Simulation summary

* monoclinic Sr3CaPd in Cm: DFT (r2SCAN) occupation n_4d per Pd atom 9.7, barycentre of the filled part of the Pd 4d band referenced to the Fermi energy -2.86 eV
* hexagonal Zr2Fe3Co in P6_3/mmc: DFT (r2SCAN) imaginary part of the dielectric constant due to interband transitions at 0.5 eV 71, imaginary part of the dielectric constant due to interband transitions at 0.75 eV 42, imaginary part of the dielectric constant due to interband transitions at 1 eV 32, imaginary part of the dielectric constant due to interband transitions at 1.25 eV 36, imaginary part of the dielectric constant due to interband transitions at 1.5 eV 38, imaginary part of the dielectric constant due to interband transitions at 2 eV 27
* monoclinic GdTiO3Cl in C2/m: DFT (r2SCAN) heat of formation -3.37 eV/atom
* rhombohedral Rb5InPb8 in R-3m: HSE06+SOC intrinsic electrical conductivity in the a direction divided by the relaxation time at 300 K 0.00053 ×10¹⁸ per Ω m s, intrinsic electrical conductivity in the a direction divided by the relaxation time at 600 K 0.19 ×10¹⁸ per Ω m s, intrinsic electrical conductivity in the a direction divided by the relaxation time at 900 K 1.6 ×10¹⁸ per Ω m s, σcc/τ at zero doping and T = 300 K 1.9e-05 ×10¹⁸ per Ω m s, σcc/τ at zero doping and T = 600 K 0.0058 ×10¹⁸ per Ω m s, σcc/τ at zero doping and T = 900 K 0.052 ×10¹⁸ per Ω m s